{"formula": "RuRhGaSi", "sg": "F-43m, No. 216", "xc": "r²SCAN", "remark": "metallic, and in good metals electrons carry most of the heat", "B/G ratio": 2.93, "longitudinal wave velocity [km s⁻¹]": 6.03, "transverse sound velocity [km s⁻¹]": 2.92, "average elastic wave velocity vm [km s⁻¹]": 3.28, "ΘD [K]": 416, "minimum lattice thermal conductivity [W/(m K)]": 1.2}
{"formula": "gamma-yttrium pyrosilicate", "case": "p-type transport", "xc": "r²SCAN + spin-orbit coupling", "Seebeck coefficient α for a doping density of 1e+18/cm³ at 300 K [uV/K]": 660, "Seebeck coefficient α for a doping density of 1e+19/cm³ at 300 K [uV/K]": 463, "Seebeck coefficient α for a doping density of 1e+20/cm³ at 300 K [uV/K]": 274, "Seebeck coefficient α for a doping density of 1e+21/cm³ at 300 K [uV/K]": 125}
{"formula": "AgIn2BiTe2", "sg": "I-4m2, No. 119", "xc": "PBEsol", "G_VRH [GPa]": 14.17, "VRH Young's modulus [GPa]": 38.11, "elastic modulus C11 [GPa]": 63.67, "elastic modulus C12 [GPa]": 24.74, "elastic modulus C13 [GPa]": 35.03, "elastic modulus C33 [GPa]": 52.11}
{"formula": "NpCo2", "sg": "R-3m, No. 166", "xc": "SCAN+rVV10", "remark": "doubtful", "density of states within about 0.4 eV of the Fermi energy [states/eV per atom]": 1.904, "spin polarization near the Fermi level [%]": 0.62, "largest local spin magnetic moment μ_spin [μB]": 2.362, "experiment": "NpCo2 (Laves phase, Fd-3m): ordered moment 0.5 μB (polycrystal, for Np, 5 K, field-induced ferromagnetic state above 25 kOe, neutron diffraction)"}
{"formula": "SrPt2O4", "sg": "I41/a, No. 88", "xc": "r²SCAN", "elastic modulus c11 [GPa]": 122, "elastic modulus c12 [GPa]": 97.9, "elastic modulus c13 [GPa]": 80.2, "elastic modulus c33 [GPa]": 270, "elastic modulus c44 [GPa]": 62.2, "elastic modulus c66 [GPa]": 60.2}
{"formula": "ZrMoO4", "sg": "P21/c", "xc": "r²SCAN", "heat of formation [eV per atom]": -2.9}
{"formula": "BaZnV2O7", "sg": "P21/c", "xc": "r²SCAN shifted to the HSE06 gap", "threshold energy for direct absorption of 1 per micrometer [eV]": 4.85, "computed E_onset − Eg [eV]": 0.10, "threshold energy for direct absorption of 10 per micrometer [eV]": 4.98, "direct-transition absorption coefficient α(589 nm) [per μm]": 0.00, "η_max of an ideal 0.5 μm thick solar cell (direct transitions only) [%]": 0.0}
{"formula": "CuI(110) [F-43m] covered by TiSi2(010) [Fddd]", "xc": "r²SCAN+rVV10", "shortest film–substrate distance [Å]": 2.29, "interfacial dipole [eV]": 0.134}
{"formula": "Sr5P9", "sg": "Fdd2, No. 43", "xc": "r²SCAN", "occupation n_3p per P atom": 4.0, "normalized first moment of the occupied P 3p projected density of states about EF [eV]": -3.38}
{"formula": "TaAu", "sg": "P4/nmm, No. 129", "case": "+1.2% [100] uniaxial strain", "xc": "r²SCAN", "lowest zone-center optical phonon frequency (negative if imaginary) [cm-1]": 43.75}
{"formula": "ordered Ga0.25Al0.75", "sg": "Pmmm, No. 47", "xc": "r²SCAN", "absorption cross section per unit volume of a small sphere in water from 400 to 700 nm [μm²/μm³]": 2.2, "absorption cross section per unit volume of a small sphere in water from 700 to 1350 nm [μm²/μm³]": 0.84}
{"formula": "RbPrSe2(0001) [R-3m]/Sb2Te3(0001) [R-3m] heterostructure", "xc": "r²SCAN+rVV10 with HSE06 band edges", "remark": "4f levels left out", "band offset VBM(film) − VBM(substrate) [eV]": 0.457, "band offset CBM(film) − CBM(substrate) [eV]": 2.76}